When Dy2OS2 (P21/c) is calculated with HSE06 (remark: 4f levels left out), the computed electronic band gap is 3.5 eV. When Ag2BaSe2SiTe2 (Fmm2) (+1% uniaxial strain along [001]) is calculated with SOGGA, the computed electronic band gap is 0.2 eV.